Calculated properties

Si and V on each other's sites in VSiP in C2/m (charge: 0) was studied in DFT-r2SCAN, where its formation energy of a pair of neighbouring anti-site defects equals 4.36 eV.
quadruple perovskite Cr4Mn3LaO12 (at 300 K) was studied in r²SCAN+U, where its lattice contribution to thermal conductivity in the isotopically pure limit equals 18 W/m·K, its volumetric heat capacity at constant volume equals 3.01 MJ/(m³ K), its anharmonic phonon line width in % of frequency (heat-capacity-weighted average) equals 0.97 and its cubic anharmonic force as a percentage of the harmonic force at classical thermal displacements equals 13.
the Pt3Ge2(130) surface in No. 63 (Pt-terminated, with Ge beneath) was studied in DFT-r2SCAN, where its surface energy σ equals 1.03 J m-2.
SnGaPt10 in No. 2 was studied in DFT-PBEsol, where its speed of sound (longitudinal, polycrystalline) equals 4.091 km/s, its speed of sound (shear waves, polycrystal) equals 1.661 km/s and its elastic Debye temperature θD equals 225.5 K.